Ta₂VBi (Pm) by r2SCAN+rVV10 → unit cell volume (80 atoms) 1708 Å³
Th₂NAsO (P3m1) by DFT (r2SCAN) → unit cell volume (5 atoms) 99.73 Å³
NaGeB₃ (Pm) by DFT (r2SCAN) → unit cell volume 369.9 Å³, number of atoms in the cell 30
BiSbSe₃ (Pnma) by r2SCAN+D4 → volume of the unit cell (Z = 4) 565.3 Å³
MgAu₂Zn₆ (C2/m) by DFT (PBEsol) → unit-cell volume (Z = 2) 282.6 Å³
Mo₃Al (Immm) by PET-MAD-S 1.6 (machine-learned potential) → conventional cell volume 123.7 Å³, number of atoms in the cell 8
stishovite (SiO2) (P42/mnm) by PET-OMat-S (machine-learned potential) → conventional cell volume 48.30 Å³, number of formula units Z 2
BaSrHfZrO₆ (F4̄3m) by MACE-MPA-0 (machine-learned potential) → cell volume 592.7 Å³, number of formula units Z 4
SrZnBiF (P4/nmm) by DFT (PBEsol) → cell volume V 177.4 Å³, number of atoms in the cell 8
KEuGeS₄ (P2₁) by LAK → unit cell volume 376.5 Å³, number of formula units Z 2
Na₂H₄Te₂O₇ (P1̄) by r2SCAN+rVV10 → cell volume (Z = 2) 373.2 Å³, volume per atom 12.44 Å³
BaLuAuSe₃ (Cmcm) by r2SCAN+rVV10 → cell volume V 618.7 Å³, number of atoms in the cell 24
Sr₁₂Nd₄O₁₅ (Im3̄m) by DFT (r2SCAN) → cell volume (Z = 2) 1081 Å³
Ga₂BP₃ (P3m1) by PET-MAD-S 1.6 (machine-learned potential) → cell volume 103.4 Å³, number of formula units Z 1
Pr₃Fe₆Zn₂ (Im3̄m) by DFT (PBE) → volume of the conventional unit cell (Z = 4) 768.7 Å³, volume per atom 17.47 Å³
Li₂Si₂O₅ (Ccc2) by DFT (r2SCAN) → cell volume V (36 atoms) 406.1 Å³
SnReS₂Se₂ (P3m1) by PBE+D3(BJ) → cell volume V (6 atoms) 125.3 Å³
CrAs (Pnma) by vdW-DF-cx → volume of the unit cell (Z = 4) 118.2 Å³
Li4BeFeN4 (I222) by DFT (r2SCAN) → unit cell volume (20 atoms) 183.0 Å³, volume per atom 9.150 Å³
Ag₂BiInS₄ (P2/c) by DFT (r2SCAN) → cell volume V (16 atoms) 340.0 Å³
MgAgCl3 (P-31m) by hybrid DFT (HSE06) (remark: doubtful: it relaxed to a cell whose proportions differ from the given one's by over 8%) → unit-cell volume (Z = 2) 253.9 Å³, volume per atom 25.39 Å³
Nb₆Mn₅Ru (Immm) by DFT (r2SCAN) → unit cell volume 347.7 Å³, number of formula units Z 2
HfZr₃O₈ (P4̄m2) by DFT (PBEsol) → unit cell volume 132.2 Å³, number of atoms in the cell 12
Sn₃IrF₃ (Im3̄) by r2SCAN+rVV10 → conventional cell volume (Z = 8) 1038 Å³
Y6Ag4AlGa (C2/m) by DFT (r2SCAN) → unit cell volume 569.1 Å³, number of formula units Z 2
HfNb4Si2Sb (I4/mcm) by DFT (r2SCAN) → unit cell volume (Z = 4) 559.7 Å³, volume per atom 17.49 Å³
Pb₂Sb₄Te₂Se₃ (R3̄m) by DFT (PBE) → cell volume (hexagonal axes, 33 atoms) 1032 Å³
MAX-phase Nb₂CGa by r2SCAN+SOC → volume of the conventional unit cell (Z = 2) 115.6 Å³
BaSrAl₄O₄Se₄ (C222) by DFT (PBEsol) → volume of the conventional unit cell (28 atoms) 619.5 Å³
Na₃YIn₂S₆ (C2/m) by DFT (LDA) → unit cell volume 494.7 Å³, number of atoms in the cell 24, volume per atom 20.61 Å³
Mn3Pd7Cu2 (Fmmm) by DFT (r2SCAN) → conventional cell volume (48 atoms) 689.8 Å³, volume per atom 14.37 Å³
La₂Ir₄GeP₃ (P4̄m2) by DFT (r2SCAN) → volume of the unit cell (Z = 1) 173.3 Å³